YAG (YAG) was studied in BLYP, where its highest phonon at Γ with LO-TO splitting equals 820 cm⁻¹.

Within MS2, zirconium silicon sulfide (P4/nmm) (remark: the same as without the splitting, since it is a metal in MS2) is found to have a highest phonon at Γ with LO-TO splitting of 348 cm⁻¹.

covellite CuS (P63/mmc) was studied in revTPSS (remark: the same as without the splitting, since it is a metal in revTPSS), where its highest phonon at Γ with LO-TO splitting equals 435 cm⁻¹.

As measured, LiBr (Fm-3m) has a zone-centre LO phonon of 324 cm⁻¹. NaCl-type lithium bromide was studied in PBE0, where its highest phonon at Γ with LO-TO splitting equals 332 cm⁻¹ and its LO phonon at Γ equals 332 cm⁻¹.

tungsten oxytetrachloride (I4) was studied in r2SCAN0, where its highest phonon at Γ with LO-TO splitting equals 987 cm⁻¹.